DFT results

Compound, Symmetry, Method, Shortest Mo–X distance (X in the first shell) [Å]
Mo4MgCa3O16, C2, r2SCAN meta-GGA, 1.761